compound	space group	method	result
Ba$_{2}$(CO$_{3}$)F$_{2}$	Pbcn, orthorhombic	r2SCAN meta-GGA	mean Ba Bader volume 23.8 Å3; mean C Bader volume 3.3 Å3; mean O Bader volume 15.5 Å3; mean F Bader volume 15.4 Å3
La$_{3}$Ru$_{4}$Si$_{12}$	Cmce, orthorhombic	r2SCAN meta-GGA	mean La Bader volume 19.4 Å3; mean Ru Bader volume 18.7 Å3; mean Si Bader volume 15.8 Å3
K$_{2}$ZnS$_{2}$	Ibam, orthorhombic	r²SCAN+rVV10	mean K Bader volume 21.8 Å3; mean Zn Bader volume 12.4 Å3; mean S Bader volume 36.0 Å3
AmReH$_{9}$	P6$_{3}$/mmc, hexagonal	r2SCAN meta-GGA	mean Am Bader volume 21.4 Å3; mean Re Bader volume 13.2 Å3; mean H Bader volume 6.6 Å3
KNa$_{2}$PbF$_{8}$	P2/m, monoclinic	r2SCAN meta-GGA	mean K Bader volume 20.2 Å3; mean Na Bader volume 8.5 Å3; mean Pb Bader volume 13.0 Å3; mean F Bader volume 17.3 Å3
Ba$_{2}$V(BO$_{3}$)$_{2}$	C2/m, monoclinic	r²SCAN+U	mean Ba Bader volume 21.9 Å3; mean V Bader volume 10.2 Å3; mean B Bader volume 1.6 Å3; mean O Bader volume 13.9 Å3
C$_{20}$H$_{12}$Cl$_{2}$N$_{2}$Pd	P-1, triclinic	r²SCAN+rVV10	mean N Bader volume 11.5 Å3; mean H Bader volume 6.5 Å3; mean Pd Bader volume 18.8 Å3; mean C Bader volume 10.8 Å3; mean Cl Bader volume 32.7 Å3
tetragonal yttrium orthophosphate	-	r2SCAN meta-GGA	mean Y Bader volume 11.8 Å3; mean P Bader volume 2.7 Å3; mean O Bader volume 14.3 Å3